Formula  Space group  Case  Functional  Remark  Result
SrCa<sub>2</sub>O<sub>3</sub> (strontium calcium oxide)  P-3m1  n-type conduction  r2SCAN with spin–orbit coupling  -  Seebeck coefficient at 600 K (doping 1e+18 per cm³) -616 μV/K; Seebeck coefficient at 600 K (doping 1e+19 per cm³) -418 μV/K; Seebeck coefficient at 600 K (doping 1e+20 per cm³) -226 μV/K; Seebeck coefficient at 600 K (doping 1e+21 per cm³) -75 μV/K
Mg3In2S6  R3  electrons  HSE06 with spin–orbit coupling  -  Seebeck coefficient at 600 K (doping 1e+18 per cm³) -422 μV/K; Seebeck coefficient at 600 K (doping 1e+19 per cm³) -230 μV/K; Seebeck coefficient at 600 K (doping 1e+20 per cm³) -81 μV/K
Ca<sub>5</sub>Ga<sub>2</sub>As<sub>6</sub> (calcium gallium arsenide)  Pbam  hole carriers  r2SCAN with spin–orbit coupling  The undoped crystal's own electrons and holes change the coefficient by 10 μV/K or more up to 10¹⁹ per cm³ at 600 K and up to 10²⁰ at 900 K, and the second set's often at heavier doping and lower temperature too. Those values, of which some even have their sign reversed, hang on the gap, and on giving electrons and holes the same relaxation time. r2SCAN usually makes a gap too narrow. HSE06 gives these bands a gap of 0.69 eV  Seebeck coefficient at 600 K (doping 1e+18 per cm³) 26 μV/K; Seebeck coefficient at 600 K (doping 1e+19 per cm³) 347 μV/K; Seebeck coefficient at 600 K (doping 1e+20 per cm³) 212 μV/K; Seebeck coefficient at 600 K (doping 1e+21 per cm³) 28 μV/K
HgGeSe  Pmn2<sub>1</sub>  hole carriers  HSE06 with spin–orbit coupling  -  Seebeck coefficient at 600 K (doping 1e+18 per cm³) 137 μV/K; Seebeck coefficient at 600 K (doping 1e+19 per cm³) 407 μV/K; Seebeck coefficient at 600 K (doping 1e+20 per cm³) 230 μV/K; Seebeck coefficient at 600 K (doping 1e+21 per cm³) 83 μV/K
Zn<sub>3</sub>InAlSe<sub>6</sub> (zinc indium aluminum selenide)  R3  n-type conduction  HSE06 with spin–orbit coupling  -  Seebeck coefficient at 600 K (doping 1e+18 per cm³) -366 μV/K; Seebeck coefficient at 600 K (doping 1e+19 per cm³) -181 μV/K; Seebeck coefficient at 600 K (doping 1e+20 per cm³) -57 μV/K
Rh2(SO4)3  R-3  holes  r2SCAN with spin–orbit coupling  The holes are so heavy that they may hop rather than move in bands, which the calculation assumes  Seebeck coefficient at 600 K (doping 1e+18 per cm³) 838 μV/K; Seebeck coefficient at 600 K (doping 1e+19 per cm³) 640 μV/K; Seebeck coefficient at 600 K (doping 1e+20 per cm³) 442 μV/K; Seebeck coefficient at 600 K (doping 1e+21 per cm³) 242 μV/K
monoclinic RbTaO3  C2/m  electrons  r2SCAN with spin–orbit coupling  The electrons are so heavy that they may hop rather than move in bands, which the calculation assumes  Seebeck coefficient at 600 K (doping 1e+18 per cm³) -706 μV/K; Seebeck coefficient at 600 K (doping 1e+19 per cm³) -507 μV/K; Seebeck coefficient at 600 K (doping 1e+20 per cm³) -308 μV/K; Seebeck coefficient at 600 K (doping 1e+21 per cm³) -101 μV/K
Mg2HfTiN4  P2/m  electrons  r2SCAN with spin–orbit coupling  The undoped crystal's own electrons and holes change the coefficient by 10 μV/K or more up to 10¹⁸ per cm³ at 900 K, and the second set's often at heavier doping and lower temperature too. Those values hang on the gap, and on giving electrons and holes the same relaxation time. r2SCAN usually makes a gap too narrow. HSE06 gives these bands a gap of 1.54 eV  Seebeck coefficient at 600 K (doping 1e+18 per cm³) -594 μV/K; Seebeck coefficient at 600 K (doping 1e+19 per cm³) -397 μV/K; Seebeck coefficient at 600 K (doping 1e+20 per cm³) -215 μV/K; Seebeck coefficient at 600 K (doping 1e+21 per cm³) -81 μV/K
beta-Ga<sub>2</sub>O<sub>3</sub>  -  n-type conduction  HSE06 with spin–orbit coupling  -  Seebeck coefficient at 600 K (doping 1e+18 per cm³) -417 μV/K; Seebeck coefficient at 600 K (doping 1e+19 per cm³) -226 μV/K; Seebeck coefficient at 600 K (doping 1e+20 per cm³) -76 μV/K
wurtz-kesterite Li<sub>2</sub>ZnSnS<sub>4</sub>  -  hole carriers  HSE06 with spin–orbit coupling  -  Seebeck coefficient at 600 K (doping 1e+18 per cm³) 680 μV/K; Seebeck coefficient at 600 K (doping 1e+19 per cm³) 483 μV/K; Seebeck coefficient at 600 K (doping 1e+20 per cm³) 292 μV/K; Seebeck coefficient at 600 K (doping 1e+21 per cm³) 128 μV/K
Ba2DyBiO6  Fm-3m  holes  r2SCAN with spin–orbit coupling  -  Seebeck coefficient at 600 K (doping 1e+18 per cm³) 820 μV/K; Seebeck coefficient at 600 K (doping 1e+19 per cm³) 622 μV/K; Seebeck coefficient at 600 K (doping 1e+20 per cm³) 424 μV/K; Seebeck coefficient at 600 K (doping 1e+21 per cm³) 228 μV/K
Ba<sub>5</sub>PtSe<sub>4</sub> (barium platinum selenide)  I4/mmm  n-type conduction  HSE06 with spin–orbit coupling  -  Seebeck coefficient at 600 K (doping 1e+18 per cm³) -524 μV/K; Seebeck coefficient at 600 K (doping 1e+19 per cm³) -326 μV/K; Seebeck coefficient at 600 K (doping 1e+20 per cm³) -132 μV/K